cubic ZrAgZn₂ (space group Fm3̄m); PET-OMat-S (machine-learned potential); longitudinal sound velocity vl (polycrystalline) 4.381 km s⁻¹; polycrystalline transverse sound velocity 2.211 km s⁻¹; Debye characteristic temperature from elastic data 286.8 K
Ti3AlC (space group Pm-3m); PET-OMAD-S (machine-learned potential); longitudinal sound velocity vl (polycrystalline) 7.965 km s⁻¹; polycrystalline transverse sound velocity 4.636 km s⁻¹; Debye characteristic temperature from elastic data 632.5 K
cubic SrAu₄Sn (space group F4̄3m); BEEF-vdW; longitudinal sound velocity vl (polycrystalline) 2.789 km s⁻¹; polycrystalline transverse sound velocity 1.264 km s⁻¹; Debye characteristic temperature from elastic data 149.4 K
orthorhombic Ti₅Co₆Zn (space group Immm); r2SCAN; longitudinal sound velocity vl (polycrystalline) 6.413 km s⁻¹; polycrystalline transverse sound velocity 3.661 km s⁻¹; Debye characteristic temperature from elastic data 515.7 K
cubic W₃Ga (space group Pm3̄n); PET-OMAD-S (machine-learned potential); longitudinal sound velocity vl (polycrystalline) 4.861 km s⁻¹; polycrystalline transverse sound velocity 2.569 km s⁻¹; Debye characteristic temperature from elastic data 345.4 K
rhombohedral YMn₃AlGa₃O₁₂ (space group R3̄); r2SCAN (remark: not the ground state); longitudinal sound velocity vl (polycrystalline) 8.095 km s⁻¹; polycrystalline transverse sound velocity 4.498 km s⁻¹; Debye characteristic temperature from elastic data 698.0 K
cubic MgScNi₄ (space group F4̄3m); MACE-MPA-0 (machine-learned potential); longitudinal sound velocity vl (polycrystalline) 5.828 km s⁻¹; polycrystalline transverse sound velocity 3.150 km s⁻¹; Debye characteristic temperature from elastic data 440.9 K
TiAuTl (space group F-43m); HSE06; longitudinal sound velocity vl (polycrystalline) 3.741 km s⁻¹; polycrystalline transverse sound velocity 1.781 km s⁻¹; Debye characteristic temperature from elastic data 215.5 K
cubic Ir₇Sn (space group Fm3̄m); GFN1-xTB (tight binding); longitudinal sound velocity vl (polycrystalline) 4.434 km s⁻¹; polycrystalline transverse sound velocity 2.525 km s⁻¹; Debye characteristic temperature from elastic data 339.9 K
tetragonal FeCu₃ (space group I4/mmm); PBEsol; longitudinal sound velocity vl (polycrystalline) 5.351 km s⁻¹; polycrystalline transverse sound velocity 2.685 km s⁻¹; Debye characteristic temperature from elastic data 398.4 K
TiNbTa8Mo2 (space group P-1); PBEsol; longitudinal sound velocity vl (polycrystalline) 4.516 km s⁻¹; polycrystalline transverse sound velocity 2.140 km s⁻¹; Debye characteristic temperature from elastic data 278.1 K
cubic Mn₆FeGaO₂ (space group Fm3̄m); PET-OMat-S (machine-learned potential); longitudinal sound velocity vl (polycrystalline) 4.752 km s⁻¹; polycrystalline transverse sound velocity 2.660 km s⁻¹; Debye characteristic temperature from elastic data 348.7 K
FeNi4 (space group I4/m); r2SCAN; longitudinal sound velocity vl (polycrystalline) 6.137 km s⁻¹; polycrystalline transverse sound velocity 3.259 km s⁻¹; Debye characteristic temperature from elastic data 490.7 K
cubic RuPd₃Al₄ (space group Im3̄m); r2SCAN; longitudinal sound velocity vl (polycrystalline) 5.819 km s⁻¹; polycrystalline transverse sound velocity 2.766 km s⁻¹; Debye characteristic temperature from elastic data 385.4 K
cubic Mg₂ScPd (space group F4̄3m); MACE-MPA-0 (machine-learned potential); longitudinal sound velocity vl (polycrystalline) 4.694 km s⁻¹; polycrystalline transverse sound velocity 2.331 km s⁻¹; Debye characteristic temperature from elastic data 290.0 K
monoclinic NaIn₂Br₃ (space group C2/m), 50% unlike-species pairs, C2 ordering; PBEsol (remark: doubtful: it relaxed to a cell whose proportions differ from the given one's by over 8%); longitudinal sound velocity vl (polycrystalline) 2.583 km s⁻¹; polycrystalline transverse sound velocity 1.276 km s⁻¹; Debye characteristic temperature from elastic data 135.0 K